Formula & Symmetry & System & Method & Remark & Surface energy [J/m2] \\
\hline
Ba3Zn2P4 & C2/m & (20-1) surface, ending in half a plane of Ba over P & r2SCAN+rVV10 & - & 0.7 \\
TiNi3 & I4/mmm & (100) surface, 3.5 Å film & PBEsol & - & 2.7 \\
(1 1 6) tetragonal AlSi7Ti4 surface & I-4m2 & - & r2SCAN & - & 1.7 \\
TaW5 & C2/m & (110) surface, 12.0 Å film & r2SCAN+SOC & doubtful: it includes the strain energy of another functional's geometry & 4.0 \\
(1 0 1) orthorhombic Cu2Te3 surface & Pmma & - & r2SCAN & - & 0.2 \\
(3 1 -1) monoclinic Cd5Li2O5 surface & C2/m & - & r2SCAN & - & 0.6 \\
Co3Sn7 & Im-3m & (310) surface, no spin & r2SCAN & - & 0.6 \\
ScCuAl4 & P4/mmm & (100) surface & r2SCAN & - & 1.4 \\
(1 1 0) tetragonal Mg2RhZr surface & P4mm & 9.2 Å thick film & r2SCAN+rVV10 & doubtful: it includes the strain energy of another functional's geometry & 1.4 \\
(10-14) rhombohedral AgAsK4Se surface & R3m & - & r2SCAN+rVV10 & may be polar & 0.3 \\
(1 0 0) orthorhombic ordered CdS0.5Se0.5 surface & Pmmn & 3.9 Å thick film & LDA & doubtful: it includes the strain energy of another functional's geometry & 0.6 \\
(2 1 0) tetragonal Mo7Ti surface & P4/mmm & - & r2SCAN & - & 3.3 \\
(1 1 0) orthorhombic ordered GeTe0.25Se0.75 surface & Pmn21 & outermost layer a half-occupied layer of Te, subsurface Ge & r2SCAN+rVV10 & - & 0.3 \\
(1 0 0) tetragonal MgSc2Zr surface & P4/mmm & outermost layer a half-occupied layer of MgZr, subsurface 2 Sc & r2SCAN & - & 1.4 \\
(1 1 2) tetragonal BaKO6ScW surface & P42/mmc & - & r2SCAN & - & 1.2 \\
(10-11) rhombohedral BaCu2Ga surface & R-3m & outermost layer a half-occupied layer of Ga, subsurface Cu & r2SCAN & - & 0.9 \\
(0 0 1) orthorhombic ordered Cd0.5Zn0.5Sb2 surface & P212121 & - & r2SCAN & - & 0.3 \\
(2 1 1) tetragonal BeP2Si surface & I-42d & - & r2SCAN+rVV10 & - & 1.4 \\
TaAs2 & C2/m & (010) surface, 8.4 Å film & PBEsol & - & 1.9 \\
(30-31) hexagonal phosphorus trifluoride surface & P63mc & - & r2SCAN+rVV10 & - & 0.1 \\
(1 1 0) tetragonal GeHfO6Sr2 surface & P4/mmm & outermost layer a half-occupied layer of O, subsurface Sr2HfGeO2 & r2SCAN & - & 1.1 \\
BaRu4Sn6 & I-42m & (310) surface & RPBE & - & 0.9 \\
(1 0 0) monoclinic As4Ca3Pd7 surface & C2/m & - & r2SCAN & - & 1.0 \\
(0001) hexagonal InLiSi surface & P63mc & - & r2SCAN+rVV10 & may be polar & 0.9 \\
(01-12) trigonal Au2Zn surface & P-3m1 & - & r2SCAN & - & 0.8 \\
(1 1 0) cubic FeMnPtTi surface & F-43m & 4.2 Å thick film & PET-OMat-S (machine-learned potential) & - & 1.9 \\
(2 0 -1) monoclinic ordered AgGaSe0.5S1.5 surface & C2 & - & r2SCAN+rVV10 & - & 0.6 \\
(1 0 0) monoclinic Ag3Au4In2 surface & C2/m & 8.8 Å thick film & LDA & doubtful: it includes the strain energy of another functional's geometry & 1.1 \\
(1 1 6) tetragonal In2Zr surface & I41/amd & outermost layer In2Zr, subsurface In2Zr & r2SCAN & - & 1.0 \\
(0 1 0) monoclinic HgMg2Te3 surface & Cc & - & r2SCAN+rVV10 & - & 0.4 \\
(1 1 0) orthorhombic Pt2Ta surface & Immm & - & r2SCAN & - & 2.0 \\
(1 0 0) monoclinic AgF4Pd surface & C2/m & 7.1 Å thick film & HSE06 & doubtful: it includes the strain energy of another functional's geometry & 0.0 \\